CoPd2PtSe6 (space group R-3); PBEsol+DMFT; Sommerfeld constant: 15.25 mJ/(mol K²)
GeAsP (space group P21); r²SCAN+rVV10; molar heat capacity at constant volume at 50 K: 17.4 J/(mol K); molar heat capacity at constant volume at 100 K: 38.4 J/(mol K); molar heat capacity at constant volume at 200 K: 60.0 J/(mol K); molar heat capacity at constant volume at 298 K: 67.2 J/(mol K); molar heat capacity at constant volume at 600 K: 72.9 J/(mol K); molar heat capacity at constant volume at 1000 K: 74.1 J/(mol K)
AgCa2In3 (space group Pmm2); r²SCAN; energy above hull (E_hull): 23 meV/atom; cohesive energy (E_coh): 2.87 eV atom⁻¹; N(EF): 0.36 per eV per atom; unenhanced Sommerfeld coefficient γ: 5.04 mJ/(mol K²); mass density: 5.71 g/cc
MgN2Zr (space group I41/amd); r²SCAN; 50 K vibrational entropy: 2.4 J/(mol K); 100 K vibrational entropy: 12.4 J/(mol K); 200 K vibrational entropy: 40.8 J/(mol K); 298 K vibrational entropy: 68.0 J/(mol K); 600 K vibrational entropy: 128.0 J/(mol K); 1000 K vibrational entropy: 176.4 J/(mol K)